First-principles data

With SOGGA, we obtain for KAu2PSe4 in I222 (at 1.5 GPa) a lowest q = 0 optical phonon frequency ν$_{opt}$ (minus sign if imaginary) of -28.27 cm^-1.